orthorhombic Ta$_3$NbC$_4$ (space group Pmm2) was studied in PET-OMat-S (machine-learned potential), where its volume of the conventional unit cell equals 93.14 Å³, its number of formula units Z equals 1 and its volume per atom equals 11.64 Å³. rhombohedral PbSnSSe (space group R$\bar{3}$m) was studied in DFT (PBEsol), where its unit-cell volume (hexagonal axes, Z = 6) equals 623.1 Å³. orthorhombic CsBa$_4$Ag$_4$ (space group Pmmn) was studied in r2SCAN+rVV10, where its volume of the unit cell (Z = 2) equals 755.3 Å³. CsCl-type TmAu (space group Pm$\bar{3}$m) was studied in revPBE, where its unit cell volume (Z = 1) equals 45.82 Å³. Within rev-vdW-DF2, rhombohedral Nb$_2$CO$_2$ (space group R$\bar{3}$m) is found to have a unit-cell volume (hexagonal axes) of 180.8 Å³ and a number of formula units Z of 3. Within DFT (r2SCAN), ThTlAuSe3 (space group Cmcm) is found to have a cell volume V of 678.7 Å³ and a number of formula units Z of 4. Within r2SCAN+rVV10, RuRhAl (space group Cmcm) is found to have a unit cell volume of 164.8 Å³ and a number of formula units Z of 4. tetragonal CaCuZn$_2$Se$_4$ (space group I$\bar{4}$2m) was studied in DFT (r2SCAN), where its unit cell volume (Z = 2) equals 399.0 Å³. SrCuTeF (space group P4/nmm) was studied in r2SCAN+rVV10, where its unit-cell volume equals 162.6 Å³, its number of atoms in the cell equals 8 and its volume per atom equals 20.33 Å³. Bi3O2SeSCl (space group I4mm) was studied in r2SCAN+rVV10, where its cell volume equals 343.7 Å³, its number of atoms in the cell equals 16 and its volume per atom equals 21.48 Å³. orthorhombic Pd$_6$AuAl (space group Cmcm) was studied in DFT (r2SCAN), where its unit cell volume equals 481.0 Å³ and its number of atoms in the cell equals 32. Within r2SCAN+rVV10, monoclinic RbHBrF (space group Cm) is found to have a conventional cell volume (Z = 2) of 183.4 Å³. tetragonal FePb$_4$ (space group P4/mcc) was studied in DFT (PBEsol), where its unit cell volume equals 260.7 Å³ and its number of formula units Z equals 2. monoclinic HfZr$_2$O$_6$ (space group C2) was studied in DFT (PBE), where its unit cell volume equals 456.2 Å³, its number of atoms in the cell equals 18 and its volume per atom equals 25.35 Å³. Within MACE-MPA-0 (machine-learned potential), hexagonal PtNi$_2$Cu$_3$ (space group P$\bar{6}$m2) is found to have a conventional cell volume of 75.11 Å³ and a number of atoms in the cell of 6. Within rev-vdW-DF2, monoclinic GeSn$_2$S$_3$Se$_3$ (space group Cm) is found to have a cell volume V (18 atoms) of 423.3 Å³ and a volume per atom of 23.51 Å³. Within DFT (r2SCAN), Ca2PdAu3Ga2 (space group P3m1) is found to have a volume of the conventional unit cell (Z = 1) of 161.5 Å³. Cs2BeO2 (space group P21/c) was studied in hybrid DFT (HSE06), where its cell volume V equals 466.2 Å³ and its number of formula units Z equals 4. Within hybrid DFT (HSE06), cubic Ti$_2$MoRu (space group Fm$\bar{3}$m) is found to have a unit cell volume (16 atoms) of 235.8 Å³. cubic V$_6$WSi (space group Pm$\bar{3}$) was studied in DFT (r2SCAN), where its unit cell volume (8 atoms) equals 107.7 Å³. Within r2SCAN+rVV10, AgPd3S4 (space group P42/m) is found to have a cell volume (16 atoms) of 289.0 Å³. tetragonal Pt$_2$TiGa (space group I4/mmm) was studied in DFT (r2SCAN), where its unit-cell volume equals 119.8 Å³ and its number of formula units Z equals 2. orthorhombic Hf$_6$Mn$_3$NiIr$_2$ (space group Immm) was studied in DFT (r2SCAN), where its volume of the conventional unit cell equals 389.5 Å³ and its number of formula units Z equals 2. InAlNSb (space group P3m1) was studied in DFT (LDA), where its unit-cell volume (Z = 1) equals 83.29 Å³.